Simulation summary

r²SCAN+rVV10 run on CaLa2S4 (I-42d) finished: formation energy = -2.5 eV atom⁻¹
MS0 run on NbPt2SSe5 (P3m1) (remark: doubtful: it includes the strain energy of another functional's geometry) finished: formation energy = -0.5 eV atom⁻¹
r²SCAN run on MgVRuIr (#216) finished: formation energy = -0.5 eV atom⁻¹
r²SCAN run on MoInO4 (#15) finished: formation energy = -2.0 eV atom⁻¹
r²SCAN run on Zr3Ru3Ge2B (#189) finished: formation energy = -0.8 eV atom⁻¹
BEEF-vdW run on Nb2Pd3Pt3 (#59), 2:2 superlattice (remark: doubtful: it includes the strain energy of another functional's geometry) finished: formation energy = -0.5 eV atom⁻¹
HSE06 run on Sc2RhZn (#225) (remark: doubtful: it includes the strain energy of another functional's geometry) finished: formation energy = -0.8 eV atom⁻¹
r²SCAN run on Cd2SnS2Te (P-3m1) finished: formation energy = -0.5 eV atom⁻¹
SevenNet-0 (machine-learned potential) run on Fe2PdNi6 (#12) finished: formation energy = 0.0 eV atom⁻¹
r²SCAN run on Cs2TiH4F10 (#14) finished: formation energy = -2.7 eV atom⁻¹
r²SCAN run on IrPTe (#61) finished: formation energy = -0.6 eV atom⁻¹
r²SCAN run on LaRhGa2Si (#44) finished: formation energy = -0.8 eV atom⁻¹
rev-vdW-DF2 run on MoW2S8 (#164) finished: formation energy = -0.3 eV atom⁻¹
MS2 run on TiMo5Ir2 (P-4m2) (remark: doubtful: it includes the strain energy of another functional's geometry) finished: formation energy = -0.2 eV atom⁻¹
r²SCAN run on Cu2PdGeO5 (#2) finished: formation energy = -1.1 eV atom⁻¹
r²SCAN run on Y2Pd2O5 (#84) finished: formation energy = -2.4 eV atom⁻¹
r²SCAN run on Ca4In2N (#141) finished: formation energy = -0.8 eV atom⁻¹
PBE run on A15 trichromium silicide finished: formation energy = -0.3 eV atom⁻¹ [experiment: formation enthalpy = -0.325 eV/atom (298 K)]
r²SCAN+rVV10 run on SrLaPd (#63) finished: formation energy = -0.5 eV atom⁻¹
r²SCAN run on CmB4O8 (#15) finished: formation energy = -2.7 eV atom⁻¹
PET-OMat-S (machine-learned potential) run on Co3Al (P4/mmm) finished: formation energy = -0.2 eV atom⁻¹
r²SCAN run on MgYZnGe2 (#156) finished: formation energy = -0.5 eV atom⁻¹
r²SCAN run on Os2O5 (#15) finished: formation energy = -1.1 eV atom⁻¹
r²SCAN+D3(BJ) run on CdTiTeO6 (P312) finished: formation energy = -1.9 eV atom⁻¹